Computed values

| crystal | symmetry | theory | remark | magnetic moment [μB/formula unit] |
|---|---|---|---|---|
| TbW2Si2C | P4/mmm, no. 123 | DFT-PBEsol | 4f moments left out | 0.00 |
| La3Ga2CrO9 | C2 | DFT-r2SCAN | - | 0.00 |
| CaMnCl4 | P2/m, no. 10 | DFT-r2SCAN | other calculations of this phase find no net moment | 5.00 |
| K2BaMgAs2 | Pmc2_1, no. 26 | DFT-r2SCAN | - | 0.00 |
| NaLi2MnO4 | Pmn2_1, no. 31 | r2SCAN+U | - | 2.0 |
| Pa3C | Immm, no. 71 | rev-vdW-DF2 | - | 0.00 |
| Ta2CrS5Se | Cm, no. 8 | rVV10 | - | 2.00 |
| La5Ni6In11 | Cmmm, no. 65 | DFT-r2SCAN | - | 0.00 |